Within r2SCAN-L, NiAg2Sn2 [P-6m2] (on the lattice of NiCu2Sn2) is found to have an electronic density of states near the Fermi level (within about 0.2 eV) of 0.259 states/eV per atom.
Cs2KAgF6 [Fm-3m] was studied in HSE06 (remark: doubtful: a missing or small moment may come from starting with too little spin, or none), where its electronic density of states near the Fermi level (within about 0.2 eV) equals 1.038 states/eV per atom.